Simulation summary

When CuIr7 (Fm-3m) is calculated with HSE06, the cell volume (32 atoms) is 442.1 Å³ and the volume per atom is 13.81 Å³. When ScPt2Cd (I-4m2) is calculated with PBEsol, the unit-cell volume is 133.1 Å³, the number of atoms in the cell is 8 and the volume per atom is 16.63 Å³. We ran r²SCAN on Ca2Y2O5 (R-3m) and found that its volume of the unit cell (hexagonal axes, 27 atoms) is 374.2 Å³ and its volume per atom is 13.86 Å³. When Ba3TiSn2O9 (P-3m1) is calculated with SevenNet-l3i5 (machine-learned potential), the conventional cell volume is 212.1 Å³, the number of formula units Z is 1 and the volume per atom is 14.14 Å³.